DFT results

Formula  Symmetry  Theory  Remark  Total spin moment [μB/formula unit]
Gd1 Pt1  Pnma, orthorhombic  optB86b-vdW  -  7.13
I1 Te2 Tl5  I4/mcm, tetragonal  r2SCAN+rVV10  -  0.00
Ca3Al3NbSi2O14  P321  r2SCAN  -  0.00
Fe1 O6 Pt1 Sr2  P4/mmm, tetragonal  LDA (VWN)  another spin order may be lower  4.27
Al1 Mo1 Ti2  P4/mmm, tetragonal  PBE  -  0.00
PdF2-type nickel(II) fluoride  Pa-3, cubic  r2SCAN+U  -  0.00
rhombohedral YOF  R-3m  r2SCAN  -  0.00
Ru1 Se1 Si1  P2<sub>1</sub>/c, monoclinic  r2SCAN+rVV10  -  0.00
Cl2 Cs1 Li1  P4/nmm, tetragonal  r2SCAN0  -  0.00
Li2InAlF6  P63  r2SCAN  -  0.00
chromium tetraphosphide  C2/c, monoclinic  revPBE  in its own antiferromagnetic order  0.00
Ba1 Bi1 I1 O5  Cmc2<sub>1</sub>, orthorhombic  HSE06  -  0.00
Ag8 As7 Ge1 Se16  P-1, triclinic  r2SCANh  -  0.00
CaAl2Si2-type BaCd<sub>2</sub>As<sub>2</sub>  -  HSE06  -  0.00
Cl1 O3 Sc1 Sr2  P-42<sub>1</sub>m, tetragonal  r2SCAN+rVV10  -  0.00
Sn2 U1  Cmmm, orthorhombic  HSE06  other calculations of this phase find no net moment  2.86